Computed values

Q: What does r2SCAN meta-GGA give for GaInAu2 [Pmmn]?
A: The magnetic moment is 0.00 μB per atom.

Q: What does TASK give for NbGdO4 [P2/c]?
A: The magnetic moment is 1.17 μB per atom.

Task: estimate the r2SCAN meta-GGA result for Sr10Ge6F [I-42m].
Answer: magnetic moment 0.04 μB per atom

Task: estimate the r2SCAN meta-GGA result for PdZrAs [P-62m].
Answer: magnetic moment 0.09 μB per atom

Task: estimate the r2SCAN meta-GGA result for U2MnN3 [Immm].
Answer: magnetic moment 0.26 μB per atom

Q: What does r2SCAN meta-GGA give for RhZnBa2O6 [Fm-3m]?
A: The magnetic moment is 0.00 μB per atom.

Q: What does r2SCAN meta-GGA give for VPd8In2 [C2/m]?
A: The magnetic moment is 0.00 μB per atom.

Task: estimate the r2SCAN meta-GGA result for InY2 [Cmcm].
Answer: magnetic moment 0.00 μB per atom

Task: estimate the r2SCAN meta-GGA result for MgZr2N3 [Immm].
Answer: magnetic moment 0.00 μB per atom

Q: What does r2SCAN meta-GGA give for Sc4AlP5 [I4/m]?
A: The magnetic moment is 0.00 μB per atom.

Task: estimate the DFT (PBEsol) result for Co4SrBaO8 [P-3] (under uniaxial strain of -3% in the [0001] direction).
Answer: magnetic moment 0.00 μB per atom

Task: estimate the MS1 result for MgNi2Ga [Fm-3m] (on the lattice of MgPd2Ga) (remark: doubtful).
Answer: magnetic moment 0.30 μB per atom

Q: What does r2SCAN meta-GGA give for MnFe2GaN [C2/m]?
A: The magnetic moment is 0.00 μB per atom.

Task: estimate the r2SCAN meta-GGA result for ReSc6O12 [R-3].
Answer: magnetic moment 0.00 μB per atom

Task: estimate the r2SCAN+U result for Fr2KVF6 [R-3m].
Answer: magnetic moment 0.20 μB per atom

Q: What does r2SCAN meta-GGA give for HfB2O5 [Pmn21]?
A: The magnetic moment is 0.00 μB per atom.

Q: What does r2SCAN meta-GGA give for CuAgF3 [P-1]?
A: The magnetic moment is 0.00 μB per atom.

Q: What does DFT-LDA give for Mn5Si [P4/mmm]?
A: The magnetic moment is 0.00 μB per atom.

Q: What does r2SCAN+U give for Mo2O13P3 [C2/c]?
A: The magnetic moment is 0.06 μB per atom.

Task: estimate the r2SCAN+D4 result for ZrAt2 [P63/mmc].
Answer: magnetic moment 0.00 μB per atom

Task: estimate the r2SCAN meta-GGA result for RuAlBa2O6 [Fm-3m].
Answer: magnetic moment 0.00 μB per atom

Task: estimate the r2SCAN+rVV10 result for AgTlTe [Pnma].
Answer: magnetic moment 0.00 μB per atom

Task: estimate the r2SCAN+rVV10 result for monoclinic VTe2 [C2/m].
Answer: magnetic moment 0.50 μB per atom

Q: What does r2SCAN+rVV10 give for Cr2Ni2Se5 [C2/m] (remark: the magnetic order is undecided)?
A: The magnetic moment is 0.33 μB per atom.